Simulation summary

formula & space group & case & functional & remark & result \\
\hline
AgSbTe & Pnma, no. 62 & - & r²SCAN & - & magnetic moment 0.00 μB per atom \\
MgPd4Zn3 & P4/mmm & - & r²SCAN & - & elastic stiffness C11 208 GPa; elastic stiffness C12 107 GPa; elastic stiffness C13 125 GPa; elastic stiffness C33 165 GPa; elastic stiffness C44 80.8 GPa; elastic stiffness C66 74.1 GPa \\
FePd (112) & I4$_{1}$/amd, no. 141 & - & r²SCAN & - & surface formation energy 1.67 J m⁻² \\
KHfON & Pca2$_{1}$, no. 29 & - & r²SCAN & - & E above hull 74 meV per atom; cohesive energy 5.80 eV/atom; mass per unit volume 5.49 g cm⁻³; heat of formation with spin-orbit effects included -2.092 eV/atom \\
CaCd$_{4}$O$_{5}$ & I4/m, no. 87 & - & r²SCAN & - & magnetic moment 0.00 μB per atom \\
HfZrZn$_{3}$ & Cmcm, no. 63 & - & r²SCAN & - & elastic stiffness C44 80.8 GPa; elastic stiffness C55 96.0 GPa; elastic stiffness C66 71.5 GPa \\
L12 TaIr$_{3}$ & - & under 2 GPa & LDA & without LO-TO splitting & ω$_{max}$(Γ) 184 1/cm \\
NbAs & I41md & at 300 K & r²SCAN & - & median mean free path of heat-carrying phonons 66 nm; thermal-conductivity-weighted median phonon group velocity 2.9 km/s; thermal-conductivity-weighted median phonon lifetime 25 ps \\
HfZr$_{4}$Cu & P4/mmm, no. 123 & - & HSE06 & - & min. optical phonon freq. at Γ (imag. as negative) 69.19 1/cm \\
PtO$_{2}$N$_{2}$ & R$\bar{3}$m, no. 166 & Cl$_{O}$ & r2SCAN+rVV10 with HSE06 band edges & further charges may be stable & number of unpaired electrons per defect of charge +1 0.00; number of unpaired electrons per defect of charge 0 1 \\
CaB$_{2}$C$_{2}$ & I4/mcm, no. 140 & C$_{B}$ & r2SCAN with HSE06 band edges & - & E(+/0) - E$_{VBM}$ 0.97 eV; E$_{CBM}$ - E(+/0) 0.03 eV \\
CaY$_{5}$Se$_{6}$ & C2/m, no. 12 & - & r²SCAN & - & lattice parameter a 7.072 Å; b-axis lattice constant 12.28 Å; c 7.070 Å; mass per unit volume 5.501 g cm⁻³; average distance from each atom to its closest neighbor 2.883 Å; conventional-cell β 109.6 ° \\
Bi$_{6}$TeO$_{12}$ & R$\bar{3}$, no. 148 & - & r²SCAN & - & conduction-band effective mass parallel to the ab plane 2.6 m_0; conduction-band effective mass along c 0.52 m_0 \\
Rb$_{4}$Sb$_{2}$S$_{5}$ & Cm, no. 8 & - & r2SCAN+rVV10 & - & formation enthalpy -1.03 eV/atom \\
RbTl2VI6 & R3 & - & r2SCAN+U+rVV10 & - & J$_{s}$ 0.055 T \\
BaPd(PO$_{4}$)$_{2}$ & C2/m, no. 12 & Pd$_{Ba}$, Δμ from equilibrium with the host's decomposition products & r2SCAN with HSE06 band edges & further charges may be stable & formation energy at the VBM for charge state 0 1.82 eV \\
Tutton salt Tl$_{2}$Zn(SO$_{4}$)$_{2}$·6H$_{2}$O & - & - & r²SCAN & - & shear elastic modulus 9.5 GPa; Young's modulus E 25.7 GPa; Poisson ratio 0.35; mass per unit volume 3.81 g cm⁻³; bulk modulus under hydrostatic loading 28.3 GPa; Ranganathan–Ostoja-Starzewski anisotropy index 0.98 \\
Ni$_{2}$RuIr$_{2}$ & Immm, no. 71 & - & r2SCAN with spin–orbit coupling & - & orbital moment μ$_{L}$ of Ru for b-axis magnetisation -0.002 μB \\
AcCd & Pm$\bar{3}$m, no. 221 & - & r²SCAN & - & magnetic moment 0.12 μB per atom \\
Sn2TiTe6 & R-3 & - & r2SCAN+rVV10 & - & min. optical phonon freq. at Γ (imag. as negative) 42.18 1/cm \\
W$_{2}$RhB$_{2}$ & Immm, no. 71 & - & r²SCAN & - & average volume of tungsten atoms by Bader partitioning 13.1 Å³; average volume of rhodium atoms by Bader partitioning 13.9 Å³; average volume of boron atoms by Bader partitioning 7.8 Å³ \\
Th2Pd & I4/mcm & - & r²SCAN & - & resistivity temperature coefficient α at 300 K 0.34 % per K; volume resistivity at 77 K 11 μΩ cm; lowest 8 nm nanowire resistivity among the three axes at 300 K 66 μΩ cm; current-weighted electron mean free path at 300 K 3.1 nm; transport relaxation time τ$_{tr}$ (Drude model, 300 K) 6.5 fs; electron thermal conductivity k$_{e}$ at 300 K (WF law) 14 W/m·K \\
ScHfTiN$_{3}$ & Imm2, no. 44 & spin-orbit: if heavy & the bands' velocities (r2SCAN, with PBEsol's spin-orbit correction) & - & r2SCAN plasma energy including any spin-orbit correction 6.19 eV \\
C2/m Al2O3(100) on R3m BaTiO3(11-20) & - & - & r2SCAN+rVV10 with HSE06 band edges & - & valence band lineup (film measured from the substrate) 0.569 eV; conduction band lineup (film measured from the substrate) 3.54 eV \\